{"formula": "Al₄Co₂NiPt", "sg": "No. 38", "xc": "vdW-DF-C09", "remark": "doubtful: it relaxed to a cell whose proportions differ from the given one's by over 8%", "volume of the conventional unit cell [Å³]": 198.9, "number of formula units Z": 2}